Calculated properties

compound; space group; case; method; effective nonlinear optical coefficient at 532 nm maximized over phase-matching directions [pm/V]; d_eff²/n³ for phase-matched SHG at 532 nm [pm²/V²]; powder SHG coefficient at 532 nm [pm/V]; maximum SHG coefficient d for parallel pump and harmonic polarizations at 532 nm [pm/V]
LiBF3(BF4); P3; wavelength: 532; at 532 nm, r²SCAN carried to HSE06's gap by Miller's rule; 0.03; 0.001; 0.05; 0.12